crystal	symmetry	functional	formation energy [eV per atom]
chalcopyrite MgSiN2	I-42d	HSE06	-1.22